Simulation summary

According to r2SCAN meta-GGA, Sc$_{2}$Mg$_{2}$Cu (I4/mmm) has an energy above hull of 0.0 meV/atom, a cohesive energy of 3.21 eV/atom, a states at Fermi level of 0.51 per eV per atom, an unenhanced Sommerfeld coefficient of 6.05 mJ/(mol K²) and a density of 3.24 g/cm³.
According to r2SCAN meta-GGA, Mg$_{5}$Ni$_{6}$Si (Immm) has an energy above hull of 86 meV/atom, a cohesive energy of 3.64 eV/atom, a states at Fermi level of 0.58 per eV per atom, an unenhanced Sommerfeld coefficient of 16.3 mJ/(mol K²) and a density of 5.28 g/cm³.
According to r2SCAN meta-GGA, La$_{8}$InAl$_{2}$ (Immm) has an energy above hull of 68 meV/atom, a cohesive energy of 3.99 eV/atom, a states at Fermi level of 1.02 per eV per atom, an unenhanced Sommerfeld coefficient of 26.3 mJ/(mol K²) and a density of 6.04 g/cm³.
At the r²SCAN+rVV10 level, Pd$_{2}$IrSe$_{6}$ (C2/m) shows an energy above hull of 11 meV/atom, a cohesive energy of 3.98 eV/atom, a states at Fermi level of 0.24 per eV per atom, an unenhanced Sommerfeld coefficient of 5.04 mJ/(mol K²), a density of 8.14 g/cm³ and a formation energy with spin-orbit coupling of -0.342 eV/atom.
According to r2SCAN meta-GGA, Ca$_{4}$AuIn$_{3}$ (P4/mmm) has an energy above hull of 23 meV/atom, a cohesive energy of 3.00 eV/atom, a states at Fermi level of 0.49 per eV per atom, an unenhanced Sommerfeld coefficient of 9.20 mJ/(mol K²), a density of 5.40 g/cm³ and a formation energy with spin-orbit coupling of -0.635 eV/atom.
According to r2SCAN meta-GGA, Ti$_{2}$Ni$_{4}$Cu$_{3}$ (P-3m1) has an energy above hull of 81 meV/atom, a cohesive energy of 4.64 eV/atom, a states at Fermi level of 0.46 per eV per atom, an unenhanced Sommerfeld coefficient of 9.72 mJ/(mol K²) and a density of 8.14 g/cm³.
According to r²SCAN+rVV10, Na$_{2}$BaVSe$_{4}$ (I-42m) has an energy above hull of 62 meV/atom, a cohesive energy of 3.89 eV/atom, a states at Fermi level of 0.20 per eV per atom, an unenhanced Sommerfeld coefficient of 3.84 mJ/(mol K²) and a density of 4.09 g/cm³.
At the r2SCAN meta-GGA level, Ca$_{8}$Al$_{3}$ (P-1) shows an energy above hull of 0.0 meV/atom, a cohesive energy of 2.68 eV/atom, a states at Fermi level of 0.34 per eV per atom, an unenhanced Sommerfeld coefficient of 8.8 mJ/(mol K²) and a density of 1.89 g/cm³.
According to r2SCAN meta-GGA, Y$_{2}$MgIr$_{5}$B$_{2}$ (P4/mbm) has an energy above hull of 25 meV/atom, a cohesive energy of 6.56 eV/atom, a states at Fermi level of 0.29 per eV per atom, an unenhanced Sommerfeld coefficient of 6.9 mJ/(mol K²), a density of 13.45 g/cm³ and a formation energy with spin-orbit coupling of -0.740 eV/atom.
According to r2SCAN meta-GGA, BaNi$_{3}$As$_{3}$ (Pm-3n) has an energy above hull of 65 meV/atom, a cohesive energy of 4.08 eV/atom, a states at Fermi level of 0.71 per eV per atom, an unenhanced Sommerfeld coefficient of 11.76 mJ/(mol K²) and a density of 6.51 g/cm³.
At the r2SCAN meta-GGA level, NbIrGa (P-6m2) shows an energy above hull of 16 meV/atom, a cohesive energy of 6.08 eV/atom, a states at Fermi level of 0.37 per eV per atom, an unenhanced Sommerfeld coefficient of 2.61 mJ/(mol K²), a density of 12.74 g/cm³ and a formation energy with spin-orbit coupling of -0.617 eV/atom.
At the r2SCAN meta-GGA level, Y$_{6}$CO$_{3}$N$_{2}$ (C2/m) shows an energy above hull of 3 meV/atom, a cohesive energy of 6.61 eV/atom, a states at Fermi level of 0.19 per eV per atom, an unenhanced Sommerfeld coefficient of 5.4 mJ/(mol K²) and a density of 5.92 g/cm³.
According to r2SCAN meta-GGA, CaPd$_{3}$ (I4/mmm) has an energy above hull of 64 meV/atom, a cohesive energy of 4.10 eV/atom, a states at Fermi level of 0.65 per eV per atom, an unenhanced Sommerfeld coefficient of 6.12 mJ/(mol K²) and a density of 8.71 g/cm³.
At the r²SCAN+rVV10 level, MgGaTe$_{3}$ (P2$_{1}$/m) shows an energy above hull of 106 meV/atom, a cohesive energy of 2.98 eV/atom, a states at Fermi level of 0.16 per eV per atom, an unenhanced Sommerfeld coefficient of 1.90 mJ/(mol K²), a density of 5.01 g/cm³ and a formation energy with spin-orbit coupling of -0.503 eV/atom.
According to r2SCAN meta-GGA, CrNiB (C2/m) has an energy above hull of 31 meV/atom, a cohesive energy of 5.05 eV/atom, a states at Fermi level of 0.43 per eV per atom, an unenhanced Sommerfeld coefficient of 3.03 mJ/(mol K²) and a density of 7.22 g/cm³.
At the r²SCAN+rVV10 level, Cs$_{2}$RbCu$_{2}$Br$_{6}$ (C2/m) shows an energy above hull of 56 meV/atom, a cohesive energy of 3.03 eV/atom, a states at Fermi level of 0.41 per eV per atom, an unenhanced Sommerfeld coefficient of 10.7 mJ/(mol K²) and a density of 3.92 g/cm³.
At the r2SCAN meta-GGA level, AgZn$_{8}$ (I4/mmm) shows an energy above hull of 45 meV/atom, a cohesive energy of 1.60 eV/atom, a states at Fermi level of 0.30 per eV per atom, an unenhanced Sommerfeld coefficient of 6.30 mJ/(mol K²) and a density of 8.01 g/cm³.
According to r2SCAN meta-GGA, YIrIn (P-62m) has an energy above hull of 6 meV/atom, a cohesive energy of 5.35 eV/atom, a states at Fermi level of 0.61 per eV per atom, an unenhanced Sommerfeld coefficient of 4.32 mJ/(mol K²), a density of 10.32 g/cm³ and a formation energy with spin-orbit coupling of -0.788 eV/atom.
At the r2SCAN meta-GGA level, YScNiRu (P4mm) shows an energy above hull of 27 meV/atom, a cohesive energy of 5.22 eV/atom, a states at Fermi level of 0.36 per eV per atom, an unenhanced Sommerfeld coefficient of 3.40 mJ/(mol K²) and a density of 6.91 g/cm³.
According to r2SCAN meta-GGA, La$_{8}$NiAl$_{2}$ (C2/m) has an energy above hull of 20 meV/atom, a cohesive energy of 4.16 eV/atom, a states at Fermi level of 0.96 per eV per atom, an unenhanced Sommerfeld coefficient of 24.9 mJ/(mol K²) and a density of 6.16 g/cm³.
According to r2SCAN meta-GGA, RuIrZnGe (F-43m) has an energy above hull of 19 meV/atom, a cohesive energy of 4.94 eV/atom, a states at Fermi level of 0.26 per eV per atom, an unenhanced Sommerfeld coefficient of 2.44 mJ/(mol K²), a density of 13.29 g/cm³ and a formation energy with spin-orbit coupling of -0.237 eV/atom.
According to r²SCAN+U, K$_{2}$Na$_{2}$NbW$_{3}$O$_{12}$ (Pmm2) has an energy above hull of 16 meV/atom, a states at Fermi level of 0.07 per eV per atom, an unenhanced Sommerfeld coefficient of 3.2 mJ/(mol K²), a density of 6.55 g/cm³ and a states at Fermi level with spin-orbit coupling of 0.08 per eV per atom.
According to r2SCAN meta-GGA, Y$_{5}$Ge$_{4}$ (Cmce) has an energy above hull of 10 meV/atom, a cohesive energy of 5.01 eV/atom, a states at Fermi level of 0.43 per eV per atom, an unenhanced Sommerfeld coefficient of 9.09 mJ/(mol K²) and a density of 5.57 g/cm³.
At the r2SCAN meta-GGA level, Sc3As2Te (P63/mmc) shows an energy above hull of 0.0 meV/atom, a cohesive energy of 4.92 eV/atom, a states at Fermi level of 0.30 per eV per atom, an unenhanced Sommerfeld coefficient of 4.20 mJ/(mol K²), a density of 5.18 g/cm³ and a formation energy with spin-orbit coupling of -1.573 eV/atom.
At the r2SCAN meta-GGA level, Y$_{2}$Cr$_{4}$Si$_{3}$C$_{3}$ (C2/c) shows an energy above hull of 64 meV/atom, a cohesive energy of 5.27 eV/atom, a states at Fermi level of 0.20 per eV per atom, an unenhanced Sommerfeld coefficient of 5.6 mJ/(mol K²) and a density of 5.43 g/cm³.
According to r²SCAN+rVV10, Y$_{4}$SbTe$_{2}$Se (P2/m) has an energy above hull of 33 meV/atom, a cohesive energy of 5.14 eV/atom, a states at Fermi level of 0.43 per eV per atom, an unenhanced Sommerfeld coefficient of 8.08 mJ/(mol K²), a density of 6.05 g/cm³ and a formation energy with spin-orbit coupling of -1.651 eV/atom.
According to r2SCAN meta-GGA, Ba$_{8}$Pt$_{3}$Ag$_{2}$ (C2/m) has an energy above hull of 44 meV/atom, a cohesive energy of 3.54 eV/atom, a states at Fermi level of 0.52 per eV per atom, an unenhanced Sommerfeld coefficient of 16.0 mJ/(mol K²), a density of 5.57 g/cm³ and a formation energy with spin-orbit coupling of -0.504 eV/atom.
At the r2SCAN meta-GGA level, PdCuZn$_{6}$ (R-3m) shows an energy above hull of 65 meV/atom, a cohesive energy of 2.28 eV/atom, a states at Fermi level of 0.22 per eV per atom, an unenhanced Sommerfeld coefficient of 4.08 mJ/(mol K²) and a density of 8.62 g/cm³.
According to r2SCAN meta-GGA, Ca$_{2}$Cu$_{3}$ZnAl$_{4}$ (P-4m2) has an energy above hull of 67 meV/atom, a cohesive energy of 3.45 eV/atom, a states at Fermi level of 0.41 per eV per atom, an unenhanced Sommerfeld coefficient of 9.7 mJ/(mol K²) and a density of 4.08 g/cm³.
At the r2SCAN meta-GGA level, CuAgSn$_{4}$ (C2/c) shows an energy above hull of 165 meV/atom, a cohesive energy of 3.14 eV/atom, a states at Fermi level of 0.39 per eV per atom, an unenhanced Sommerfeld coefficient of 5.52 mJ/(mol K²), a density of 7.51 g/cm³ and a formation energy with spin-orbit coupling of 0.169 eV/atom.
According to r2SCAN meta-GGA, MgIr$_{2}$Sn (P4/mmm) has an energy above hull of 25 meV/atom, a cohesive energy of 5.16 eV/atom, a states at Fermi level of 0.31 per eV per atom, an unenhanced Sommerfeld coefficient of 2.96 mJ/(mol K²), a density of 13.88 g/cm³ and a formation energy with spin-orbit coupling of -0.330 eV/atom.
According to r2SCAN meta-GGA, Ce4YN5 (I4/mmm) has an energy above hull of 12 meV/atom, a cohesive energy of 6.13 eV/atom, a states at Fermi level of 0.82 per eV per atom, an unenhanced Sommerfeld coefficient of 19.4 mJ/(mol K²) and a density of 7.44 g/cm³.